First-principles data

Formula & Space group & System & Functional & Remark & Lowest antisite pair formation energy [eV] \\
\hline
PtLa & I4$_{1}$/amd, no. 141 & elements: metals & DFT (r2SCAN) & another defect is cheaper & 5.46 \\